Computed values

1. niobium trifluoride in Ibam: r2SCAN calculated density 3.58 g/cm3, crystal binding energy relative to isolated atoms 5.22 eV/atom [lab value: NbF3 (Pm-3m): density = 4.02 g/cm³]
2. lithium aluminum disulfide in Pmc2_1: r2SCAN calculated density 2.06 g/cm3, formation energy with respect to competing phases 12 meV per atom, crystal binding energy relative to isolated atoms 4.23 eV/atom